Simulation summary

BaCuCrAs2 (I-4m2) was studied in HSE06, where its magnetic moment per formula unit equals 3.0 μB.
SnGe2 (Imm2) was studied in r²SCAN, where its total magnetic moment per formula unit equals 0.00 μ_B.
Within r²SCAN+rVV10, CaPb2 (R-3m) is found to have a magnetic moment per formula unit of 0.00 μB.
corundum-type Ir2O3 was studied in r²SCAN, where its magnetic moment per formula unit equals 0.00 μB.
AgPbZrVO6 (R3m) was studied in r²SCAN, where its total spin moment equals 0.00 μB per formula unit.
Sn2(BF4)Cl3 (P31m) was studied in rev-vdW-DF2, where its magnetic moment per formula unit equals 0.00 μB.
BiVF6 (Fm-3m) was studied in r²SCAN (remark: another spin order may be lower), where its magnetic moment equals 2.0 μB per formula unit.
Within PBEsol, La3FeAl2O9 (P4/mmm) (remark: another spin order may be lower) is found to have a net moment of 2.50 μB/formula unit.
Within r²SCAN, MgHgCrF6 (P42nm) (remark: another spin order may be lower) is found to have a net moment per formula unit of 3.98 μB.
RaMnN2 (Cmce) was studied in r²SCAN, where its magnetic moment per formula unit equals 0.00 μB.
CoNiB (Ima2) was studied in BLYP (remark: other calculations of this phase find no net moment), where its magnetic moment equals 0.75 μB per formula unit.
Within r²SCAN+rVV10, NaTlS (P21/m) is found to have a total magnetic moment of 0.00 μB per formula unit.
LiCaYF6 (P-6) was studied in r²SCAN, where its total spin moment per formula unit equals 0.00 μB.
Fe4Ni5 (I4/mmm) was studied in r²SCAN, where its net moment equals 15.53 μB/formula unit.
Within r²SCAN+rVV10, K4ZnP2 (R-3m) is found to have a total magnetic moment of 0.00 μB per formula unit.
Zn2EuSb2 (P-3m1) was studied in HSE06, where its magnetic moment equals 6.99 μB/formula unit.
Er5Pd2Cu (I4/mcm) was studied in r²SCAN (remark: 4f moments left out), where its total spin moment equals 0.00 μB/formula unit.
LiScZrO4 (P2/c) was studied in r²SCAN, where its total spin moment per formula unit equals 0.00 μB.
V4SiSe8 (F-43m) was studied in r²SCAN (remark: other calculations of this phase find no net moment), where its total magnetic moment equals 4.00 μB per formula unit.
Sc9ThN10 (Cmmm) was studied in r²SCAN, where its magnetic moment equals 0.00 μB/formula unit.
Within r²SCAN, Ba2ZnSF4 (Amm2) is found to have a magnetic moment of 0.00 μB/formula unit.
SrBeF4 (Pnma) was studied in r²SCAN, where its total magnetic moment equals 0.00 μB/formula unit.
Within OFR2, CeOs4P12 (Im-3) is found to have a total magnetic moment of 0.00 μB per formula unit.
Gd6H2C3O (C2/m) was studied in r²SCAN, where its magnetic moment per formula unit equals 43.93 μB.